First-principles data

At the r2SCAN level, hexagonal Li3Sb (space group P63/mmc) shows a density of 3.006 g cm⁻³, an average nearest-neighbor distance ⟨d_NN⟩ of 2.700 Å, an a-axis length of 4.676 Å, a c of 8.320 Å and an average nearest-neighbor distance at the 11-coordinate Sb site of 2.894 Å. When it is measured, the density is 2.98 g/cm³ (α, Na3As type, X-ray density) and a = 4.7, c = 8.31 Å (Na3As type). According to r2SCAN+D4, HCl (space group P4/nmm, tetragonal) has a density of 1.49 g cm⁻³ and an energy above the convex hull of competing phases of 37 meV atom⁻¹. Experiment gives HCl (β, Fm-3m) a density of 1.47 g/cm³ (107 K). At the r2SCAN level, La2Ru2Cd (space group P4/mbm, tetragonal) shows a density of 8.39 g cm⁻³, a cohesive energy of 4.46 eV per atom and a DOS at the Fermi level of 0.85 per eV per atom. According to r2SCAN+rVV10, Na2PtAs2 (space group Cmcm) has a density of 5.92 g cm⁻³, a cohesive energy of 3.40 eV per atom and a DOS at the Fermi level of 0.251 per eV per atom. According to r2SCAN, CaGa2F6 (space group P21/c, monoclinic) has a density of 2.52 g cm⁻³ and a cohesive energy of 4.53 eV per atom. According to r2SCAN+rVV10, Hf2(CN2)N2 (space group Immm, orthorhombic) has a density of 6.90 g cm⁻³, an energy above the convex hull of competing phases of -18 meV atom⁻¹ and a cohesive energy of 7.08 eV per atom. According to r2SCAN+U, NaCrO(SO4) (space group C2/c, monoclinic) has a density of 3.49 g cm⁻³ and an energy above the convex hull of competing phases of 137 meV atom⁻¹. According to r2SCAN+rVV10, BaAg2GeAs (space group I4mm, tetragonal) has a density of 7.29 g cm⁻³, an energy above the convex hull of competing phases of 53 meV atom⁻¹, a cohesive energy of 3.65 eV per atom and a DOS at the Fermi level of 0.24 per eV per atom. According to r2SCAN, GdPtCu3Be (space group R3m, rhombohedral) has a density of 10.95 g cm⁻³, an energy above the convex hull of competing phases of 96 meV atom⁻¹, a cohesive energy of 4.57 eV per atom and a DOS at the Fermi level of 0.32 per eV per atom. According to r2SCAN, LaRhAs (space group P63/mmc, hexagonal) has a density of 7.96 g cm⁻³, an energy above the convex hull of competing phases of 24 meV atom⁻¹, a cohesive energy of 5.34 eV per atom and a DOS at the Fermi level of 0.97 per eV per atom. At the r2SCAN level, rock-salt HoP shows a density of 7.27 g cm⁻³, an energy above the convex hull of competing phases of -275 meV atom⁻¹ and a DOS at the Fermi level of 0.08 per eV per atom. In the lab, it shows a density of 7.304 g/cm³ (X-ray). At the r2SCAN level, AgBa2InTe4 (space group I-42m, tetragonal) shows a density of 6.19 g cm⁻³, an energy above the convex hull of competing phases of 60 meV atom⁻¹ and a cohesive energy of 3.50 eV per atom.